| Compound | Space group | Case | Method | Remark | Result |
|---|---|---|---|---|---|
| Bi₂WO₄(TeO₃)₂ | C2/c, No. 15 | O self-interstitial | HSE06 | further charges may be stable | trap level Et − Ev (0/-2) 1.92 eV; trap depth Ec − Et (0/-2) 1.99 eV |
| HfGeTe3 | Pnma | - | r2SCAN+rVV10 | - | E above hull 40 meV/atom; crystal binding energy relative to isolated atoms 4.23 eV atom⁻¹; density ρ 6.65 g/cm^3; ΔHf (incl. SOC) -0.569 eV atom⁻¹ |
| Ca2GaGeN | P21/m | at 300 K | r²SCAN | - | 100 × F_cubic/F_harmonic at classical thermal displacements 18; percentage share of four-phonon interactions in the scattering of heat-conducting phonons 5; off-diagonal contribution to lattice thermal conductivity in percent 5 |
| ZnAlPSe | R3m, No. 160 | - | r2SCAN+SOC | - | directionally averaged hole effective mass (harmonic mean) 0.334 m0 |
| rubidium dysprosium sulfate | Pnna, No. 52 | - | r²SCAN | - | atomic volume 13.7 Å³ per atom |
| KLu₅S₈ | C2/m, No. 12 | - | r2SCAN+rVV10 | - | atomic volume 24.6 Å³ per atom |
| CrNbO4 | I41md | - | r2SCAN+U | - | largest phonon frequency in the Brillouin zone 830 cm-1; centroid of the phonon DOS 393 cm-1; θD (from mean phonon frequency) 754 K; largest phonon band gap 12 cm-1; ZPE 73.1 meV/atom; constant-volume specific heat (Cv, 298 K) 0.526 J/(g K) |
| Nb₁₄InSn | Cmmm, No. 65 | - | r²SCAN | - | ωp 4.51 eV; rms Fermi velocity ⟨v_F²⟩^(1/2) 3.64 ×10⁵ m/s; product of electrical resistivity ρ and carrier mean free path λ 9.52 ×10⁻¹⁶ Ω m²; plasma frequency along the direction where it is lowest 3.83 eV; maximum plasma energy ħω_p 5.61 eV; ρλ along the most favorable axis 6.37 ×10⁻¹⁶ Ω m² |
| MgPb₄Se₅ | Immm, No. 71 | - | PBEsol | - | electron effective mass m* 0.17 m0 |
| SrAc₂S₄ | I4̄2d, No. 122 | - | r2SCAN+rVV10 shifted to the HSE06 gap | - | long-wavelength refractive index 2.41; optical dielectric constant 5.81; refractive index at a wavelength of 589 nm 2.53; optical anisotropy Δn in the long-wavelength limit 0.010; refractive-index anisotropy at 589 nm 0.012; Abbe no. 16 |
| HgBiAs | R3m, No. 160 | - | PET-OMAD-S (machine-learned potential) | - | arithmetic mean of the Voigt and Reuss shear moduli 9.81 GPa; Hill-averaged Young's modulus 26.01 GPa; elastic stiffness coefficient c11 41.92 GPa; elastic stiffness coefficient c12 23.88 GPa; elastic stiffness coefficient c13 16.61 GPa; elastic stiffness coefficient c33 31.64 GPa |
| SrSc₂Pt₉ | R3̄m, No. 166 | - | r²SCAN | - | atomic volume 18.0 Å³ per atom |